First-principles data

| formula | symmetry | method | remark | smallest vertical gap relative to the band gap E_g, both from DD-r2SCANH [eV] |
|---|---|---|---|---|
| AlZr3Ti5WO20 | P-1 | DD-r2SCANH with spin-orbit coupling | - | 0.15 |
| Cs2RuOs(CN)6 | Fm-3m | DD-r2SCANH with spin-orbit coupling | - | 0.03 |
| trigonal Dy2O2Se | P-3m1 | DD-r2SCANH | 4f levels left out | 0.21 |
| monoclinic lithium dysprosium tungstate (LiDyW2O8) | P2/c | DD-r2SCANH | 4f levels left out | 0.12 |
| monoclinic Zr2O(AsO4)2 | C2/m | DD-r2SCANH with spin-orbit coupling | - | 0.12 |
| tetragonal Zr3SnO8 | I-42m | DD-r2SCANH with spin-orbit coupling | - | 0.08 |
| monoclinic YBiO4 | P2/c | DD-r2SCANH with spin-orbit coupling | - | 0.06 |
| orthorhombic CuCdAlTe3 | C222_1 | DD-r2SCANH with spin-orbit coupling | - | 0.00 |
| orthorhombic ZnAlON | Pna2_1 | DD-r2SCANH with spin-orbit coupling | - | 0.01 |
| orthorhombic YCuSe2 | Pnma | DD-r2SCANH with spin-orbit coupling | - | 0.06 |
| sulvanite-type copper tantalum telluride | - | DD-r2SCANH with spin-orbit coupling | - | 0.63 |
| LuZrO3F | R-3m | DD-r2SCANH with spin-orbit coupling | - | 0.26 |
| BaLa2O4 | Pnma | DD-r2SCANH with spin-orbit coupling | - | 0.12 |